| Crystal | Symmetry | Method | Remark | Result |
|---|---|---|---|---|
| ScTa2VRu4 | P4/mmm | DFT (r2SCAN) | another spin order may be lower | M_tot 1.81 μB per formula unit |
| CoCu3 | C2/m | WC | another spin order may be lower | net magnetic moment 1.51 μB/formula unit |